Computed values

When ScHfIrAu (P4mm, tetragonal) is calculated with r2SCAN, the electronic density of states at the Fermi level N(EF) is 0.73 per eV per atom.
When Mg₈IrGa₂ (C2/m, monoclinic) is calculated with r2SCAN, the electronic density of states at the Fermi level N(EF) is 0.30 per eV per atom.